First-principles data

Na2S2O6·2H2O [Pnma] by r²SCAN => E_above_hull 29 meV/atom, energy of cohesion 3.97 eV per atom, calculated density 2.22 g/cm^3; vs expt.: density 2.189 g/cm³
CaSnS3 [R-3] by r²SCAN => E_above_hull 66 meV/atom, energy of cohesion 4.05 eV per atom, calculated density 3.53 g/cm^3, ΔHf (incl. SOC) -1.210 eV per atom
C16H18N2O [P-1] by r2SCAN+rVV10 => E_above_hull 150 meV/atom, energy of cohesion 4.91 eV per atom, calculated density 1.27 g/cm^3
Tl3ErBr6 [C2] by r2SCAN+rVV10 (remark: 4f levels left out) => E_above_hull 39 meV/atom, calculated density 5.59 g/cm^3, ΔHf (incl. SOC) -1.347 eV per atom
C12H12N4O2S [P-1] by r2SCAN+rVV10 => E_above_hull 294 meV/atom, energy of cohesion 4.86 eV per atom, calculated density 1.59 g/cm^3
CsBiHg2S4 [I222] by r2SCAN+rVV10 => E_above_hull 96 meV/atom, energy of cohesion 2.65 eV per atom, calculated density 5.83 g/cm^3, ΔHf (incl. SOC) -0.478 eV per atom
CoC6N6H3 (hexacyanocobaltic acid) [P-31m] by r²SCAN => E_above_hull 391 meV/atom, energy of cohesion 5.09 eV per atom, calculated density 1.82 g/cm^3
Cs3Ce3PaSe8 [R-3m] by r2SCAN+rVV10 => E_above_hull 11 meV/atom, energy of cohesion 4.87 eV per atom, calculated density 5.06 g/cm^3